Calculated properties

Co₂NbZr₂ (Immm) was studied in DFT (r2SCAN) (remark: without LO-TO splitting), where its maximum zone-center phonon frequency (no LO-TO splitting) equals 247 cm⁻¹.